Simulation summary

| compound | space group | functional | result | measured |
|---|---|---|---|---|
| MnO$_4$Pd | P2$_1$/c, monoclinic | r²SCAN+U+rVV10 | mass density 6.39 g/cm3; decomposition energy ΔE$_d$ (compound minus competing phases) 23 meV per atom | - |
| Ir$_2$PtRh | I4/mmm, tetragonal | PBEsol | mass density 20.04 g/cm3; mean nearest-neighbour distance 2.712 Å; cell length a 3.835 Å; lattice parameter c 7.690 Å; mean distance d$_{avg}$ of the 12 nearest atoms from the Ir site 2.714 Å | - |
| Pd$_2$Th$_2$Y | R$\bar{3}$, rhombohedral | r²SCAN | mass density 9.84 g/cm3; decomposition energy ΔE$_d$ (compound minus competing phases) 80 meV per atom; E$_{coh}$ per atom 5.45 eV atom⁻¹; total density of states (TDOS) at E$_F$ 1.10 per eV per atom | - |
| barium cobaltite (BaCoO$_3$) | Pbcm, orthorhombic | r²SCAN+U | mass density 5.31 g/cm3; decomposition energy ΔE$_d$ (compound minus competing phases) 124 meV per atom | BaCoO3 (BaNiO3 type, P63/mmc): density 6.1 g/cm³ |
| L21 InPd$_2$Sc | - | r²SCAN | mass density 8.88 g/cm3; E$_{coh}$ per atom 4.54 eV atom⁻¹; total density of states (TDOS) at E$_F$ 0.48 per eV per atom | - |
| ordered Zr$_{2.5}$Ti$_{0.5}$O | P222$_1$, orthorhombic | r²SCAN | mass density 6.46 g/cm3; decomposition energy ΔE$_d$ (compound minus competing phases) 39 meV per atom; E$_{coh}$ per atom 6.34 eV atom⁻¹; total density of states (TDOS) at E$_F$ 0.72 per eV per atom | - |
| lithium arsenide (Li$_3$As) | P6$_3$/mmc, hexagonal | r²SCAN | mass density 2.49 g/cm3; decomposition energy ΔE$_d$ (compound minus competing phases) -115 meV per atom; E$_{coh}$ per atom 2.72 eV atom⁻¹ | density 2.42 g/cm³ (hexagonal, calculated density) |
| Mn$_3$S$_2$Se | I4/mmm, tetragonal | r²SCAN+rVV10 | mass density 4.75 g/cm3; decomposition energy ΔE$_d$ (compound minus competing phases) 32 meV per atom; E$_{coh}$ per atom 4.22 eV atom⁻¹ | - |
| Cs6TeI2 | Fm-3m | PBE | mass density 2.75 g/cm3; decomposition energy ΔE$_d$ (compound minus competing phases) 194 meV per atom; E$_{coh}$ per atom 1.89 eV atom⁻¹ | - |
| triclinic lithium vanadyl phosphate | - | r²SCAN+U | mass density 3.31 g/cm3; decomposition energy ΔE$_d$ (compound minus competing phases) 11 meV per atom | - |
| LaSSb | I4/mmm, tetragonal | r²SCAN | mass density 6.07 g/cm3; decomposition energy ΔE$_d$ (compound minus competing phases) 16 meV per atom; E$_{coh}$ per atom 4.96 eV atom⁻¹; total density of states (TDOS) at E$_F$ 0.10 per eV per atom | - |
| α-vanadyl sulfate | - | r²SCAN+U+rVV10 | mass density 3.52 g/cm3 | density 3.36 g/cm³ (α, powder, X-ray density) |
| Ba$_6$Co$_5$NbO$_{17}$ | R3m, rhombohedral | r²SCAN+U | mass density 6.15 g/cm3 | - |
| NbPbS$_2$ | P6$_3$/mmc, hexagonal | rev-vdW-DF2 | mass density 6.89 g/cm3; decomposition energy ΔE$_d$ (compound minus competing phases) -23 meV per atom; total density of states (TDOS) at E$_F$ 0.28 per eV per atom | - |
| MgNiO(SO4) | C2/c | r²SCAN+U | mass density 3.68 g/cm3 | - |
| GaSr$_2$Tl | Fm$\bar{3}$m, cubic | r²SCAN | mass density 5.93 g/cm3; E$_{coh}$ per atom 2.57 eV atom⁻¹ | - |
| MnO$_4$Ra$_2$ | Fmm2, orthorhombic | r²SCAN | mass density 8.48 g/cm3; decomposition energy ΔE$_d$ (compound minus competing phases) 49 meV per atom; E$_{coh}$ per atom 5.01 eV atom⁻¹ | - |
| As$_2$Mn$_4$Si$_2$Sr$_3$ | I4/mmm, tetragonal | r²SCAN | mass density 4.57 g/cm3; decomposition energy ΔE$_d$ (compound minus competing phases) 138 meV per atom; E$_{coh}$ per atom 3.69 eV atom⁻¹; total density of states (TDOS) at E$_F$ 0.02 per eV per atom | - |
| Fe$_6$GaZn | Fm$\bar{3}$m, cubic | r²SCAN | mass density 8.10 g/cm3; decomposition energy ΔE$_d$ (compound minus competing phases) 13 meV per atom; E$_{coh}$ per atom 4.10 eV atom⁻¹; total density of states (TDOS) at E$_F$ 0.42 per eV per atom | - |
| Cl$_6$CrCs$_2$Pb | P4/mnc, tetragonal | r²SCAN+U+rVV10 | mass density 4.06 g/cm3; decomposition energy ΔE$_d$ (compound minus competing phases) 20 meV per atom | - |
| lithium hexafluorophosphate (LiPF$_6$) | R$\bar{3}$, rhombohedral | r²SCAN | mass density 2.95 g/cm3; decomposition energy ΔE$_d$ (compound minus competing phases) -73 meV per atom; E$_{coh}$ per atom 4.24 eV atom⁻¹ | density 2.84 g/cm³ |
| C$_2$CoU | P4/nmm, tetragonal | r²SCAN | mass density 12.07 g/cm3; decomposition energy ΔE$_d$ (compound minus competing phases) 29 meV per atom; E$_{coh}$ per atom 6.52 eV atom⁻¹; total density of states (TDOS) at E$_F$ 0.58 per eV per atom | - |
| ZnAlAsTe | R3m | r²SCAN | mass density 4.80 g/cm3; decomposition energy ΔE$_d$ (compound minus competing phases) 51 meV per atom; E$_{coh}$ per atom 3.10 eV atom⁻¹ | - |
| F$_6$K$_2$NaTi | Immm, orthorhombic | r²SCAN+U | mass density 2.99 g/cm3; decomposition energy ΔE$_d$ (compound minus competing phases) -36 meV per atom | - |